Computed values

LaMgCuSn2 (I-4m2) | DFT-r2SCAN | abs(C_Q) for Mg 3.42 MHz | max. NQR freq. (Mg) 1.03 MHz | V_zz(Cu) -0.65 ×10²¹ V/m² | asymmetry parameter of the electric field gradient at Cu 0.00 | abs(C_Q) for Cu 3.48 MHz | max. NQR freq. (Cu) 1.74 MHz
Y3Pt2Au (P4/mmm) | DFT-r2SCAN | volume-normalised absorption cross-section of a small spherical particle in water over 400–700 nm 30 μm²/μm³ | volume-normalised absorption cross-section of a small spherical particle in water over 700–1350 nm 7.4 μm²/μm³
Fr2PdCl5 (P4/mmm) | r2SCAN+rVV10 | energy above hull (E_hull) 0.0 meV atom⁻¹ | volumetric mass density 4.53 g/cc
PbSb2O6-type CaSb2O6 (P-31m), Ca on Sb's site, in the growth that favours it most | r2SCAN with HSE06 band edges | formation energy (E_F = E_g/2) 6.96 eV
MgCdTe2 (P-4m2), electrons | HSE06 + SOC | highest power factor normalised by the relaxation time at 600 K with a Seebeck coefficient of magnitude no less than 100 microvolts per K 4.2 ×10¹⁰ W/(m K² s) | highest power factor normalised by the relaxation time at 900 K with a Seebeck coefficient of magnitude no less than 100 microvolts per K 8.7 ×10¹⁰ W/(m K² s)
In2NSb (R3m) | MS2 | density of states within about 0.2 eV of the Fermi energy 0.313 states/eV per atom | Fermi velocity averaged over the Fermi surface 4.927 10⁵ m/s
Ba3ScTe5 (P63/mcm) | r2SCAN+rVV10 | G 20.7 GPa | Young's modulus E 52.0 GPa | lateral contraction ratio ν 0.26 | volumetric mass density 5.90 g/cc | hydrostatic bulk modulus 35.3 GPa | Ranganathan–Ostoja-Starzewski anisotropy index 0.05
CaGd2O4 (Cmcm) | DFT-r2SCAN | compression modulus 122 GPa
Ca3Pd4Sn4 (I-43m) | DFT-r2SCAN | N(E_F) including spin-orbit coupling 0.50 per eV per atom
P6/mmm YCu5(0001) on Im-3m Ta(110) | r2SCAN+rVV10 | work of separation W_sep 3.84 J/m^2 | minimum distance across the interface d_min 2.50 Å | work function difference (YCu5 minus Ta) -0.35 eV
Ba4PdAu3 (Pmm2) | DFT-r2SCAN (remark: metallic, and in good metals electrons carry most of the heat) | Pugh ratio (K/G) 2.37 | longitudinal sound velocity 2.58 km s⁻¹ | transverse speed of sound 1.34 km s⁻¹ | v_m 1.50 km s⁻¹ | Debye temperature θ_D 139 K | minimum lattice thermal conductivity 0.28 W m-1 K-1
Mo10O27 (P2/m) | r2SCAN+U | atomic volume 16 Å³ per atom
Ni5GaSb (P4/mmm) | DFT-r2SCAN | occupation n_3d per Ni atom 8.9 | occupied Ni 3d band center relative to the Fermi level -1.84 eV | occupation n_4s per Ga atom 1.3 | occupied Ga 4s band center relative to the Fermi level -7.72 eV | occupation n_4p per Ga atom 2.6 | occupied Ga 4p band center relative to the Fermi level -4.22 eV
Au8ZnGe2 (C2/m) | DFT-r2SCAN | reflectance at 450 nm 65 % | reflectance at 550 nm 71 % | reflectance at 633 nm 75 % | reflectance at 650 nm 75 %
Ba2InGaO5 (Imma), K_Ba | DD-RSH-CAM (remark: further charges may be stable) | (0/+) thermodynamic transition level above the valence band edge 0.50 eV | (0/+) thermodynamic transition level below the conduction band edge 3.62 eV | (−/0) thermodynamic transition level above the valence band edge 0.83 eV | (−/0) thermodynamic transition level below the conduction band edge 3.30 eV
BaSrCa2Cu (P4/mmm) | DFT-r2SCAN | net magnetic moment μ 0.0 μB per atom